GeMnO$_6$Ti$_2$ (R3) by r2SCAN+U -> maximum phonon wavenumber 712 cm^-1, maximum ω$_{LO}$(Γ) 709 cm^-1, centroid of the phonon DOS 331 cm^-1, T$_D$ derived from the average phonon frequency 636 K, zero-point energy 61.6 meV per atom
Y2WO6 (P2/c) by DFT-r2SCAN -> maximum phonon wavenumber 857 cm^-1, maximum ω$_{LO}$(Γ) 857 cm^-1, centroid of the phonon DOS 366 cm^-1, T$_D$ derived from the average phonon frequency 703 K, widest phononic band gap 20 cm^-1, zero-point energy 68.1 meV per atom
lead cyanamide (Pnma) by r2SCAN+rVV10 -> maximum phonon wavenumber 2164 cm^-1, maximum ω$_{LO}$(Γ) 2164 cm^-1, centroid of the phonon DOS 489 cm^-1, T$_D$ derived from the average phonon frequency 937 K, widest phononic band gap 658 cm^-1, zero-point energy 90.9 meV per atom
MnTiGeO6 (P42nm) by r2SCAN+U -> maximum phonon wavenumber 818 cm^-1, centroid of the phonon DOS 425 cm^-1, T$_D$ derived from the average phonon frequency 815 K, widest phononic band gap 0 cm^-1, zero-point energy 79.0 meV per atom, c$_V$(298 K) 0.582 J g⁻¹ K⁻¹
AsMn$_3$ (Cmcm) by DFT-r2SCAN -> maximum phonon wavenumber 270 cm^-1, centroid of the phonon DOS 161 cm^-1, T$_D$ derived from the average phonon frequency 309 K, widest phononic band gap 0 cm^-1, zero-point energy 29.9 meV per atom, c$_V$(298 K) 0.394 J g⁻¹ K⁻¹
ordered BaTe$_{0.75}$Se$_{0.25}$ (Pmmm) by r2SCAN+rVV10 -> maximum phonon wavenumber 151 cm^-1, maximum ω$_{LO}$(Γ) 151 cm^-1, centroid of the phonon DOS 85 cm^-1, T$_D$ derived from the average phonon frequency 163 K, widest phononic band gap 0 cm^-1, zero-point energy 15.8 meV per atom
CuInY (P$\bar{6}$2m) by DFT-r2SCAN -> maximum phonon wavenumber 198 cm^-1, centroid of the phonon DOS 125 cm^-1, T$_D$ derived from the average phonon frequency 240 K, widest phononic band gap 0 cm^-1, zero-point energy 23.3 meV per atom, c$_V$(298 K) 0.271 J g⁻¹ K⁻¹
Cu$_3$InO$_6$ (Cmmm) by DFT-r2SCAN (remark: may be too low, without LO-TO splitting) -> maximum phonon wavenumber 726 cm^-1
Cr$_2$Se$_4$Zn (Fd$\bar{3}$m) by DFT-r2SCAN -> maximum phonon wavenumber 300 cm^-1, centroid of the phonon DOS 179 cm^-1, T$_D$ derived from the average phonon frequency 343 K, widest phononic band gap 6 cm^-1, zero-point energy 33.3 meV per atom, c$_V$(298 K) 0.336 J g⁻¹ K⁻¹
platinum(II) sulfate (P4$_2$/m) by DFT-r2SCAN -> maximum phonon wavenumber 1165 cm^-1, centroid of the phonon DOS 506 cm^-1, T$_D$ derived from the average phonon frequency 971 K, widest phononic band gap 260 cm^-1, zero-point energy 94.1 meV per atom, c$_V$(298 K) 0.325 J g⁻¹ K⁻¹
BaSrTe2 (P4/mmm) by r2SCAN+rVV10 -> maximum phonon wavenumber 154 cm^-1, maximum ω$_{LO}$(Γ) 154 cm^-1, centroid of the phonon DOS 88 cm^-1, T$_D$ derived from the average phonon frequency 169 K, widest phononic band gap 0 cm^-1, zero-point energy 16.4 meV per atom
gallium(II) bromide (Pnna) by r2SCAN+rVV10 -> maximum phonon wavenumber 294 cm^-1, maximum ω$_{LO}$(Γ) 294 cm^-1, centroid of the phonon DOS 107 cm^-1, T$_D$ derived from the average phonon frequency 205 K, widest phononic band gap 83 cm^-1, zero-point energy 19.9 meV per atom
Mg6Sn2Ge (Immm) by DFT-r2SCAN -> maximum phonon wavenumber 312 cm^-1, centroid of the phonon DOS 176 cm^-1, T$_D$ derived from the average phonon frequency 337 K, widest phononic band gap 0 cm^-1, zero-point energy 32.6 meV per atom, c$_V$(298 K) 0.461 J g⁻¹ K⁻¹
CaNiO$_6$Si$_2$ clinopyroxene by r2SCAN+U -> maximum phonon wavenumber 1143 cm^-1, maximum ω$_{LO}$(Γ) 1117 cm^-1, centroid of the phonon DOS 468 cm^-1, T$_D$ derived from the average phonon frequency 897 K, widest phononic band gap 159 cm^-1, zero-point energy 87.0 meV per atom
PtSnS (Pca21) by DFT-r2SCAN -> maximum phonon wavenumber 332 cm^-1, centroid of the phonon DOS 188 cm^-1, T$_D$ derived from the average phonon frequency 361 K, widest phononic band gap 20 cm^-1, zero-point energy 35.0 meV per atom, c$_V$(298 K) 0.200 J g⁻¹ K⁻¹
indium(III) sulfide (P6$_1$) by r2SCAN+rVV10 -> maximum phonon wavenumber 361 cm^-1, maximum ω$_{LO}$(Γ) 361 cm^-1, centroid of the phonon DOS 194 cm^-1, T$_D$ derived from the average phonon frequency 373 K, zero-point energy 36.2 meV per atom